Within PBEsol, HfTiPt10 intermetallic [C2/m, No. 12] is found to have a unit cell volume of 365.2 Å³, a number of formula units Z of 2 and a volume per atom of 15.22 Å³. Within optB86b-vdW, Sc2SiI2 [R-3m, No. 166] is found to have a cell volume V (hexagonal axes) of 413.4 Å³ and a number of atoms in the cell of 15. Within r2SCAN, AlGaZnSO3 [P1, No. 1] is found to have a unit cell volume (7 atoms) of 99.26 Å³. Within r2SCAN, Zr2NiGa3 intermetallic [R-3m, No. 166] is found to have a conventional cell volume (hexagonal axes, 18 atoms) of 289.8 Å³.